{"compound": "BaAgTeBr", "space_group": "P4/nmm", "method": "HSE06", "calculated least direct gap [eV]": 1.60, "calculated band gap with spin-orbit coupling [eV]": 1.42, "calculated least direct gap with spin-orbit coupling [eV]": 1.42}
{"compound": "C4H7NO2S", "space_group": "P2_12_12_1", "method": "HSE06", "calculated least direct gap [eV]": 5.93, "calculated band gap with spin-orbit coupling [eV]": 5.85}
{"compound": "RaAl2Se4", "space_group": "I422", "method": "r2SCAN+rVV10", "calculated least direct gap [eV]": 3.57, "calculated band gap with spin-orbit coupling [eV]": 3.44}
{"compound": "NaSbI4", "space_group": "C2/m", "method": "HSE06", "calculated least direct gap [eV]": 2.17, "calculated band gap with spin-orbit coupling [eV]": 1.74, "calculated least direct gap with spin-orbit coupling [eV]": 1.83}
{"compound": "Li2Pd(OH)6·2H2O", "space_group": "P2_1/c", "method": "r2SCAN+rVV10", "calculated least direct gap [eV]": 2.67}
{"compound": "CaGa2O4", "space_group": "P21/c", "method": "HSE06", "calculated least direct gap [eV]": 4.88, "calculated band gap with spin-orbit coupling [eV]": 4.88}
{"compound": "Ba2LaSbO6", "space_group": "R-3", "method": "HSE06", "calculated least direct gap [eV]": 6.00, "density [g/cm³]": 6.54, "energy above competing phases [meV/atom]": -58}
{"compound": "CaFe2O4-type BaDy2O4", "method": "PBE0", "remark": "4f levels left out", "calculated least direct gap [eV]": 5.51}
{"compound": "HfRe2N6", "space_group": "I4_1/amd", "method": "HSE06", "calculated least direct gap [eV]": 1.22, "calculated band gap with spin-orbit coupling [eV]": 1.16}
{"compound": "GaCrF6", "space_group": "R-3", "method": "HSE06", "calculated least direct gap [eV]": 5.31}
{"compound": "CdZnGe2As4", "space_group": "I-4", "method": "HSE06", "calculated least direct gap [eV]": 0.79, "calculated band gap with spin-orbit coupling [eV]": 0.70}
{"compound": "CdNp4O12", "space_group": "P-1", "method": "HSE06", "calculated least direct gap [eV]": 2.93}